We ran r2SCAN on La3Ir2Si4 [C2/m] and found that its average Bader volume of La is 21.7 Å3, its average Bader volume of Ir is 28.1 Å3 and its average Bader volume of Si is 19.1 Å3.